Simulation summary

* hexagonal MnGeS3 [P6_3/mmc]: r2SCAN+rVV10 cell volume V 398.0 Å³, number of atoms in the cell 20
* tetragonal TaNbMo3 [I4mm]: MS1 cell volume V 163.2 Å³, number of atoms in the cell 10
* Nb2Ru [I4/mmm]: DFT-PBEsol cell volume V 96.81 Å³, number of formula units Z 2
* orthorhombic NbMo2W [Ama2]: PET-OMat-S (machine-learned potential) cell volume V 268.3 Å³, number of formula units Z 4
* hexagonal SrMgNI [P6_3mc]: DFT-r2SCAN cell volume V (Z = 2) 175.7 Å³
* monoclinic K2AcBiS4 [P2/m]: DFT-r2SCAN cell volume V 234.0 Å³, number of atoms in the cell 8
* monoclinic ordered CdSnAs0.5P1.5 [C2]: DFT (LDA) cell volume V 400.3 Å³, number of atoms in the cell 16, volume per atom 25.02 Å³
* Ge2WSe7 [Pc]: r2SCAN+rVV10 cell volume V 1137 Å³, number of atoms in the cell 40, volume per atom 28.42 Å³
* trigonal FeSnSbO6 [P-31c]: DFT-HSE06 cell volume V 203.0 Å³, number of atoms in the cell 18
* rhombohedral Mg24Zn7NiTe32 [R3m]: r2SCAN+rVV10 cell volume V (hexagonal axes, 192 atoms) 6136 Å³
* trigonal Zr2HfCN2 [P-3m1]: DFT-PBEsol cell volume V 72.06 Å³, number of atoms in the cell 6, volume per atom 12.01 Å³
* ZrMoZn4 [F-43m]: rMS-RPBEl cell volume V 360.3 Å³, number of atoms in the cell 24, volume per atom 15.01 Å³
* CuInSb [Fmmm]: vdW-DF-C09 cell volume V (24 atoms) 500.2 Å³
* orthorhombic Ba3CaSe4 [Cmmm]: DFT-r2SCAN cell volume V 545.5 Å³, number of formula units Z 2
* triclinic NaTl7U2O10 [P1]: r2SCANh cell volume V (Z = 1) 387.0 Å³, volume per atom 19.35 Å³
* ScInGaN3 [I4mm]: DFT-PBE cell volume V (Z = 2) 138.7 Å³